Calculated properties

## hexagonal niobium carbide (NbC) (No. 194)
PBEsol with the coupling to phonons results
Sommerfeld coefficient: 3.09 mJ/(mol K²)
experiment: NbC (Fm-3m): Sommerfeld coefficient 2.84 mJ/(mol K²) (nearly stoichiometric, composition closest to 1:1)

## rock-salt cesium fluoride (CsF)
LDA results
mean coefficient of linear thermal expansion at room temperature: 25.34 10⁻⁶/K
Grüneisen parameter at room temperature: 1.605
isobaric heat capacity at room temperature: 50.08 J/(mol K)
S(298.15 K): 87.98 J/(mol K)
experiment: linear thermal expansion coefficient 31.7 10⁻⁶/K (B1, 303 to 348 K), Grüneisen parameter 1.49 (NaCl structure, 298 K, thermal expansion data), heat capacity 51.1 J/(mol K) (298 K), standard entropy 92.8 J/(mol K) (298 K)